| Formula | Space group | Theory | Remark | Total spin moment [μB/formula unit] |
|---|---|---|---|---|
| B2 ZrIr | - | vdW-DF3-opt2 | - | 0.00 |
| MgF₂ | Pnma, No. 62 | r2SCAN+rVV10 | - | 0.00 |
| Mg₃V₂O₈ | Cmce, No. 64 | r²SCAN | - | 0.00 |
| Na₂CeYSe₄ | C2/m, No. 12 | GGA-PBEsol | another spin order may be lower | 1.00 |
| Rb3LiPa2S6 | C2/m | r2SCAN+rVV10 | - | 0.00 |
| Hf₂ZrOs₃Ir₃Al₃ | P3m1, No. 156 | r²SCAN | - | 0.00 |
| Li₂OsCl₆ | R3̄, No. 148 | r2SCAN+D3(BJ) | another spin order may be lower | 2.00 |
| W3ReSe8 | P-6m2 | r²SCAN | another spin order may be lower | 0.97 |
| Ta₁₆AgC₈As₇ | P6̄m2, No. 187 | r²SCAN | - | 0.00 |
| Ti₂W₃Ni | P4/mmm, No. 123 | BEEF-vdW | - | 0.00 |
| Mn₂BiCl | P6̄m2, No. 187 | RPBE | - | 0.00 |
| LiMn3C | Pm-3m | AM05 | other calculations of this phase find no net moment | 6.14 |
| NaLiO₂ | P6₃/mmc, No. 194 | r2SCANh | - | 0.00 |
| SrCuPS₄ | Cc, No. 9 | r²SCAN | - | 0.00 |
| CoAl₂ | P3̄m1, No. 164 | DFT-LDA | - | 0.40 |
| Ta₅Re₃ | Im3̄m, No. 229 | r²SCAN | - | 0.00 |
| EuSrTi₂O₆ | I4̄2m, No. 121 | HSE | another spin order may be lower | 7.0 |
| ZnCr2O4 | Fd-3m | BEEF-vdW | in its own antiferromagnetic order | 0.00 |
| InAlO₃ | P6₃/mmc, No. 194 | r2SCAN+rVV10 | - | 0.00 |
| Pt5Cu2Sn | Pbam | r²SCAN | - | 0.00 |
| YRh₂Zn₃ | Cmmm, No. 65 | r²SCAN | - | 0.00 |
| FeCo₃ | Pmmm, No. 47 | LDA (VWN) | another spin order may be lower | 7.04 |
| Ni₃Fe | P4/mmm, No. 123 | DFT-LDA | - | 4.54 |
| Cs₃CoBr₅ | I4/mcm, No. 140 | r2SCAN+U+rVV10 | the magnetic order is undecided | 3.00 |
| Sc₂SeS | P6₃/mmc, No. 194 | r²SCAN | - | 0.00 |
| sulfamide (O₂N₂H₄S) | Fdd2, No. 43 | GGA-PBE | - | 0.00 |
| Ca₄Ga₇AlO₁₆ | Pm, No. 6 | r²SCAN | - | 0.00 |
| Mn₅Si₃O₁₂ garnet | - | B3LYP | - | 23.0 |
| RbMgUBr₆ | P3̄1c, No. 163 | r2SCAN+U | - | 3.00 |
| rhombohedral CrCl3 | R-3 | rev-vdW-DF2 | - | 3.0 |
| Fe₃Ge | Pm3̄m, No. 221 | GGA-PBE | - | 6.30 |
| BiGaS₃ | P2₁/m, No. 11 | r2SCAN+rVV10 | - | 0.00 |